First-principles data

[r²SCAN shifted to the HSE06 gap] Ba2PuO2(PO4)2 (space group C2/m, No. 12): index of refraction at 589 nm approximately perpendicular to the bc-plane = 1.78, nb(589 nm) = 1.79, 589 nm refractive index for polarization 5° off the c-axis = 1.87
[r²SCAN+rVV10 shifted to the HSE06 gap] C6H8FeN8O2S2 (space group C2/c, No. 15): index of refraction at 589 nm for light polarized perpendicular to the ab-plane = 1.62, nb(589 nm) = 1.80, refractive index at 589 nm for light polarized along a = 1.96
[r²SCAN+rVV10 shifted to the HSE06 gap] C6H6NBr (space group P21/m, No. 11): nb(589 nm) = 1.55, n (λ = 589 nm, E at 27° to a) = 1.84, 589 nm refractive index for polarization 30° off the c-axis = 2.03
[r²SCAN shifted to the HSE06 gap] yttrium titanium iridium oxide YTiIrO6 (space group C2/c, No. 15): nb(589 nm) = 0.39, n (λ = 589 nm, E at 7° to a) = 1.70, refractive index at 589 nm for light polarized nearly perpendicular to the ab plane = 3.17
[r²SCAN shifted to the HSE06 gap] Ag2HgOCl2 (space group Cmc21, No. 36): refractive index at 589 nm for light polarized along a = 2.06, nb(589 nm) = 2.23, refractive index nc at 589 nm = 2.17
[r²SCAN shifted to the HSE06 gap] lithium aluminum rhodium oxide Li2AlRhO4 (space group C2/m, No. 12): index of refraction at 589 nm approximately perpendicular to the bc-plane = 1.96, nb(589 nm) = 2.12, 589 nm refractive index for polarization 7° off the c-axis = 2.18
[r²SCAN+U shifted to the HSE06 gap] Co2P2O7·2H2O (space group P21/c): n (λ = 589 nm, E at 48° to a) = 1.66, nb(589 nm) = 1.67, 589 nm refractive index for polarization 11° off the c-axis = 1.67
[r²SCAN+rVV10 shifted to the HSE06 gap] Ba2ZnAs2 (space group Ibam): refractive index at 589 nm for light polarized along a = 3.63, nb(589 nm) = 3.62, refractive index nc at 589 nm = 3.94
[r²SCAN shifted to the HSE06 gap] samarium copper tin sulfide Sm3CuSnS7 (space group P63, No. 173): real part of the refractive index at 589 nm with the electric field perpendicular to c = 2.79, refractive index nc at 589 nm = 2.72
[r²SCAN shifted to the HSE06 gap] AgHgAsS3 (space group Cc): n (λ = 589 nm, E at 39° to a) = 2.93, 589 nm refractive index for polarization 15° off the c-axis = 3.15, nb(589 nm) = 3.26
[r²SCAN+rVV10 shifted to the HSE06 gap] NaGaSeS (space group I212121, No. 24): refractive index at 589 nm for light polarized along a = 2.32, nb(589 nm) = 2.33, refractive index nc at 589 nm = 2.26
[r²SCAN shifted to the HSE06 gap] PdV3O9 (space group C2/c): index of refraction at 589 nm approximately perpendicular to the bc-plane = 2.61, nb(589 nm) = 2.80, 589 nm refractive index for polarization 9° off the c-axis = 3.27
[r²SCAN+rVV10 shifted to the HSE06 gap] RbPuSnCl6 (space group P312): real part of the refractive index at 589 nm with the electric field perpendicular to c = 1.75, refractive index nc at 589 nm = 1.70
[r²SCAN+rVV10 shifted to the HSE06 gap] francium titanium selenide Fr4TiSe4 (space group I-42m, No. 121): real part of the refractive index at 589 nm with the electric field perpendicular to c = 2.20, refractive index nc at 589 nm = 2.21
[r²SCAN+U shifted to the HSE06 gap] iron titanium oxide Fe2TiO4 (space group C2/c, No. 15): 589 nm refractive index for polarization 11° off the c-axis = 2.35, n (λ = 589 nm, E at 55° to a) = 2.48, nb(589 nm) = 2.92
[r²SCAN+rVV10 shifted to the HSE06 gap] lead actinium uranium sulfide Pb2AcUS6 (space group R3, No. 146): real part of the refractive index at 589 nm with the electric field perpendicular to c = 3.03, refractive index nc at 589 nm = 2.88
[r²SCAN+rVV10 shifted to the HSE06 gap] USeBr (space group P-1, No. 2): refractive index at 589 nm for light polarized at 54° to b = 2.68, 589 nm refractive index for polarization 20° off the c-axis = 2.93, refractive index at 589 nm for light polarized at 36° to b = 3.02
[r²SCAN+rVV10 shifted to the HSE06 gap] Pb2Fe(CN)6 (space group P-3): real part of the refractive index at 589 nm with the electric field perpendicular to c = 2.09, refractive index nc at 589 nm = 1.99
[r²SCAN shifted to the HSE06 gap + SOC] sodium bismuth selenide Na5BiSe4 (space group Immm, No. 71): refractive index at 589 nm for light polarized along a = 3.41, nb(589 nm) = 2.93, refractive index nc at 589 nm = 3.14
[r²SCAN+rVV10 shifted to the HSE06 gap] rubidium thallium osmium chloride RbTlOsCl6 (space group C2, No. 5): refractive index at 589 nm for light polarized nearly perpendicular to the ab plane = 1.88, n (λ = 589 nm, E at 9° to a) = 2.03, nb(589 nm) = 2.13
[r²SCAN+rVV10 shifted to the HSE06 gap] C18H14BrNO (space group P21): 589 nm refractive index for polarization 31° off the c-axis = 2.02, nb(589 nm) = 2.02, n (λ = 589 nm, E at 23° to a) = 2.73
[r²SCAN shifted to the HSE06 gap] Yb(CH3ON)2(HCO2)3 (space group C2, No. 5): n (λ = 589 nm, E at 33° to a) = 1.55, 589 nm refractive index for polarization 52° off the c-axis = 1.57, nb(589 nm) = 1.58
[r²SCAN shifted to the HSE06 gap] K2InCl5·H2O (space group Pnma, No. 62): refractive index at 589 nm for light polarized along a = 1.65, nb(589 nm) = 1.68, refractive index nc at 589 nm = 1.66
[r²SCAN+rVV10 shifted to the HSE06 gap] thallium bromide TlBr3 (space group C2/m, No. 12): index of refraction at 589 nm approximately perpendicular to the bc-plane = 2.40, nb(589 nm) = 2.42, 589 nm refractive index for polarization 7° off the c-axis = 2.44